Computed values

Calculations on ordered Si0.125Ge0.875 in Cm with GGA-PBEsol yield a cell volume V (16 atoms) of 357.5 Å³. Calculations on ZrP2 in P6/mmm with GGA-PBE yield a cell volume V (Z = 1) of 49.38 Å³ and a volume per atom of 16.46 Å³. With r2SCAN+rVV10, we obtain for perovskite SrBiO3 a cell volume V of 307.2 Å³ and a number of formula units Z of 4. Calculations on CsKNaLuF6 in I-4 with SevenNet-0+D3(BJ) (machine-learned potential) yield a cell volume V (20 atoms) of 345.3 Å³ and a volume per atom of 17.27 Å³. With GGA-PBEsol, we obtain for Au2AgSn3In2 in P-4m2 a cell volume V of 174.7 Å³ and a number of atoms in the cell of 8. With GGA-PBE, we obtain for manganic fluoride in Pm-3m a cell volume V (4 atoms) of 57.76 Å³ and a volume per atom of 14.44 Å³. With r²SCAN, we obtain for SrNpO4 in Cmmm a cell volume V (Z = 2) of 193.8 Å³ and a volume per atom of 16.15 Å³. With GGA-PBEsol, we obtain for spinel Y2CdSe4 a cell volume V of 1562 Å³ and a number of atoms in the cell of 56. Calculations on ordered GaP0.5As0.5 in P3m1 with GGA-PBE yield a cell volume V (4 atoms) of 88.92 Å³. Calculations on CuZn2GaTe4 in Pmn21 with r2SCAN+rVV10 yield a cell volume V of 440.2 Å³ and a number of formula units Z of 2. Calculations on In2Al2NP3 in P3m1 with GFN1-xTB (tight binding) yield a cell volume V (Z = 1) of 173.4 Å³ and a volume per atom of 21.68 Å³. With PET-OMat-S (machine-learned potential), we obtain for Co2ZrSi2 in I4/mmm a cell volume V of 135.6 Å³, a number of formula units Z of 2 and a volume per atom of 13.56 Å³. Calculations on AlTaNi2 in P4/mmm with PET-OMat-S (machine-learned potential) yield a cell volume V of 52.50 Å³ and a number of formula units Z of 1. Calculations on AgP2Se6 in C2/c with r2SCAN+rVV10 yield a cell volume V (Z = 4) of 913.7 Å³. Calculations on TlCu3In6GeTe13 in R3 with r2SCAN+rVV10 yield a cell volume V (hexagonal axes, Z = 3) of 2367 Å³ and a volume per atom of 32.87 Å³. With r²SCAN, we obtain for Fe3Co7 in R-3m a cell volume V (hexagonal axes) of 336.9 Å³ and a number of formula units Z of 3. Calculations on CaAl2Si2O7(OH)2·H2O in Cmcm with r2SCAN+D3 yield a cell volume V of 668.0 Å³, a number of atoms in the cell of 76 and a volume per atom of 8.790 Å³. With GGA-PBE, we obtain for tantalum(V) oxide in I4/mmm a cell volume V of 268.1 Å³ and a number of atoms in the cell of 14. With GGA-PBE, we obtain for PtNi2 in I4/mmm a cell volume V (6 atoms) of 75.76 Å³. With GGA-PBEsol, we obtain for CeCu2Si2 in I4/mmm a cell volume V of 157.9 Å³, a number of atoms in the cell of 10 and a volume per atom of 15.79 Å³. Calculations on Fe3Pt4Ag in P4/mmm with r²SCAN yield a cell volume V (8 atoms) of 116.2 Å³. With GGA-PBEsol, we obtain for Ba4SbI4Cl in Immm a cell volume V (20 atoms) of 875.8 Å³. Calculations on Ni7InP2 in I4/mmm with r²SCAN yield a cell volume V of 240.4 Å³ and a number of atoms in the cell of 20. With PET-MAD-S 1.6 (machine-learned potential), we obtain for zinc-blende GaAs in F-43m a cell volume V of 182.6 Å³, a number of atoms in the cell of 8 and a volume per atom of 22.82 Å³. Calculations on HfPt2S3Se3 in P3m1 with PET-MAD-S 1.6+D3(BJ) (machine-learned potential) yield a cell volume V (9 atoms) of 189.0 Å³ and a volume per atom of 21.00 Å³. With r²SCAN, we obtain for NbSbTe in P4/nmm a cell volume V (6 atoms) of 143.5 Å³. With r²SCAN, we obtain for Co2Cu2Ni in P-1 a cell volume V (Z = 1) of 55.12 Å³ and a volume per atom of 11.02 Å³. With r²SCAN, we obtain for Ga3AlO6 in C2 a cell volume V of 409.2 Å³, a number of formula units Z of 4 and a volume per atom of 10.23 Å³. With GGA-PBEsol, we obtain for In7AlSb7As in Pm a cell volume V of 527.9 Å³, a number of formula units Z of 1 and a volume per atom of 32.99 Å³. Calculations on Ba3Sn2 in P43212 with r²SCAN yield a cell volume V of 802.5 Å³ and a number of formula units Z of 4. Calculations on AuPdAgIn in Pmmm with GGA-PBEsol yield a cell volume V (Z = 1) of 67.80 Å³. Calculations on TaPt2Zn in P4/mmm with r²SCAN yield a cell volume V (4 atoms) of 60.64 Å³ and a volume per atom of 15.16 Å³.